Formula  Space group  System  Functional  Remark  net magnetization [μB/atom]
Nb3VTe8  No. 166  -  r2SCAN+rVV10  -  0.00
La3RuGe  No. 6  -  r2SCAN  -  0.04
Li2PdAl  F-43m  -  r2SCAN  -  0.00
La8In2Sn  No. 71  -  r2SCAN  -  0.00
MnRhPt2  P4/mmm  -  r2SCAN  -  0.00
RbLiZn3O4  Cm  -  r2SCAN  -  0.00
Pb15Zr16O45(TeO3)  P1  -  HSE06  -  0.00
Ni3(AsO4)2  No. 64  -  r2SCAN+U  the magnetic order is undecided  0.15
Fe5CoPt4  No. 47  -  r2SCAN  -  1.91
CuMnAsS4  No. 74  -  r2SCAN  -  0.43
CsTl3Sn4TeS5  No. 4  -  r2SCAN+rVV10  -  0.00
Fe6O7F5  P1  -  r2SCAN+U  -  0.06
Ti3GeO8  P-4m2  -  r2SCAN+U  -  0.00
Mo3SiB2  No. 119  -  r2SCAN  -  0.00
TiPtAu2  No. 123  -  r2SCAN  doubtful: two programs disagree under PBEsol  0.40
double perovskite LiBa2ReO6  -  -  r2SCAN  -  0.00
Ca5Y3Mn3Ti5O24  P1  -  r2SCAN  -  0.00
MoMn  No. 67  -  r2SCAN  -  0.00
Pu7O12  No. 148  -  r2SCAN+U  -  1.68
MoTlO4  No. 65  -  PBEsol  -  0.14
Ca2MnInO5  No. 4  -  r2SCAN+U  -  0.00
TlAg3VSe4  No. 215  -  r2SCAN+rVV10  -  0.00
KLaSi  No. 2  -  r2SCAN  -  0.01
Cr2Te2ClI  No. 25  -  HSE06  -  1.01
Zr2Te3  No. 148  -  r2SCAN+rVV10  -  0.00
NbFe2Te3  P21/m  -  rVV10  -  0.73
Ru2CoAl3  P-3m1  (11-20) surface, 10.4 Å film  SOGGA  -  0.10
SrCuZnF7  No. 14  -  r2SCAN  -  0.00
NiP2TeO8  No. 2  -  r2SCAN+U  -  0.00
Ba7Sr9(O2)16  No. 1  -  r2SCAN  -  0.00
Ca7Cu17O24  Pmm2  -  r2SCAN+U  -  0.00
Mn2Fe3Pt2Ni  No. 25  -  HSE06  not the ground state; doubtful: it relaxed to a cell whose proportions differ from the given one's by over 8%  2.48